DFT (r2SCAN) gives Sr4CdSi (P2_1/m) a conventional cell volume (12 atoms) of 437.9 Å³ and a volume per atom of 36.49 Å³.
hybrid DFT (HSE06) gives SrNi2Si2 (I4/mmm) a conventional cell volume (Z = 2) of 166.8 Å³ and a volume per atom of 16.68 Å³.
PBE+rVV10L gives NbC (P-6m2) a conventional cell volume of 23.45 Å³ and a number of atoms in the cell of 2.
r2SCAN+rVV10 predicts that LiSbO2 (C2/c) has a conventional cell volume of 240.8 Å³ and a number of formula units Z of 4.